DFT results

RPA on RPBE's orbitals, for r2SCAN's lowest face gives VAgAl in #129 a surface energy by the RPA of 1.48 J/m².